First-principles data

When Rb2BaO2 (space group P21/c, no. 14) is calculated with r2SCAN+rVV10, the Vzz(Ba) is 18.5 ×10²¹ V/m², the Ba-site field-gradient asymmetry parameter is 0.45, the Ba quadrupolar coupling magnitude is 105 MHz and the Ba NQR frequency ν_NQR (highest line) is 54.4 MHz. We ran r2SCAN meta-GGA on Sc2MgAg2 (space group P4/mbm, no. 127) and found that its shortest Sc–Ag bond length is 2.83 angstrom and its shortest Mg–Ag bond length is 3.04 angstrom. When BeAlAsTe (space group P3m1, no. 156) (temperature: 300, grain: 20) is calculated with r2SCAN meta-GGA, the lattice thermal conductivity along the most conductive direction at 300 K (BTE, r2SCAN) is 55.77 W m-1 K-1, the directionally averaged lattice thermal conductivity κl at 300 K for a monoisotopic composition (Peierls–Boltzmann equation, r2SCAN) is 56.70 W m-1 K-1, the four-phonon contribution to the total scattering rate of heat-carrying phonons at 300 K (BTE, r2SCAN) is 10.6 %, the r2SCAN BTE mean free path Λ50 at 50% thermal conductivity accumulation at 300 K is 179.0 nm, the κL along a at 300 K (BTE, r2SCAN) is 55.77 W m-1 K-1 and the r2SCAN lattice thermal conductivity κL in the b direction at 300 K from the phonon Boltzmann equation is 55.77 W m-1 K-1. We ran r2SCAN meta-GGA on NaH2PO4 (space group P21/c, no. 14) and found that its 46 component of the elastic stiffness tensor in Voigt notation is 4.1 GPa. When Ba2Pt6GeAs (space group R-3m, no. 166) is calculated with r2SCAN meta-GGA, the elastic shear modulus is 30.3 GPa, the tensile modulus is 83.7 GPa, the lateral contraction ratio ν is 0.38, the volumetric mass density is 12.2 g/cm^3, the incompressibility K is 118 GPa and the elastic anisotropy index Aᵁ is 0.86. When Li6BiSb (space group R-3m, no. 166) is calculated with r2SCAN meta-GGA, the valence-band hole effective mass within the ab plane is 0.28 mₑ and the c-axis hole effective mass is 0.55 mₑ. When LiAg2BrCl2 (space group Cmc21, no. 36) is calculated with r2SCAN+rVV10 shifted to the HSE06 gap, the RI (long-wavelength limit) is 1.88, the ε∞ is 3.53, the real part of the complex refractive index at 589 nm is 1.93, the static electronic birefringence is 0.061, the optical birefringence at 589 nm is 0.071 and the reciprocal dispersive power is 25. We ran r2SCAN meta-GGA on La2RhGa10 (space group I4/mmm, no. 139) and found that its bare conduction-electron plasma energy Ep is 3.61 eV, its smallest eigenvalue of the unscreened plasma frequency tensor is 2.67 eV, its lowest plasmon energy is 13.90 eV, its plasmonic quality factor −ε1/ε2 at 633 nm is 0.12, its fraction of incident sunlight absorbed by an opaque specimen is 37 % and its luminous transmittance of a 10 nm thick film is 16 %.